Simulation summary

AsBr2Cl4Cs2Na (No. 139)
functional: DFT-HSE06
volume of the unit cell: 631.2 Å³
number of atoms in the cell: 20

GaInN5Sc3 (No. 44)
functional: DFT-PBEsol
volume of the unit cell: 223.6 Å³
number of formula units Z: 2
volume per atom: 11.18 Å³

Pb5S2Se3 (No. 12)
functional: DFT-PBE
volume of the unit cell: 583.9 Å³
number of atoms in the cell: 20

C2MoW (No. 187)
functional: SevenNet-l3i5 (machine-learned potential)
volume of the unit cell: 84.32 Å³
number of formula units Z: 2

AlCu2Sn3 (No. 42)
functional: DFT-PBEsol
volume of the unit cell: 452.0 Å³
number of atoms in the cell: 24

RhRu (No. 123)
functional: DFT-r2SCAN
volume of the unit cell: 27.31 Å³
number of formula units Z: 1

BaCaO6Zr2 (No. 225)
functional: MACE-MPA-0 (machine-learned potential)
volume of the unit cell: 596.6 Å³
number of atoms in the cell: 40
volume per atom: 14.91 Å³

Ca2O8Si3 (No. 14)
functional: DFT-HSE06
volume of the unit cell: 727.5 Å³
number of formula units Z: 4

C4Hf3Mo (No. 65)
functional: DFT (LDA)
volume of the unit cell: 182.4 Å³
number of formula units Z: 2
volume per atom: 11.40 Å³

CaO2Sr (No. 123)
functional: r2SCAN+D3(BJ)
volume of the unit cell (4 atoms): 61.58 Å³
volume per atom: 15.39 Å³

BaPPd8 (No. 225)
functional: DFT-r2SCAN
volume of the unit cell: 777.2 Å³
number of formula units Z: 4

AgAlTe4Zn2 (No. 121)
functional: DFT-r2SCAN
volume of the unit cell: 474.1 Å³
number of atoms in the cell: 16

Ge3Ni5 (No. 15)
functional: DFT (LDA)
volume of the unit cell (32 atoms): 371.1 Å³

YNi2P2C (I4/mmm)
functional: DFT-PBE
volume of the unit cell (12 atoms): 162.0 Å³

C2Ge3Si5 (No. 8)
functional: DFT-r2SCAN
volume of the unit cell: 321.4 Å³
number of formula units Z: 2

Li5S4Y (No. 11)
functional: DFT-r2SCAN
volume of the unit cell (Z = 2): 364.2 Å³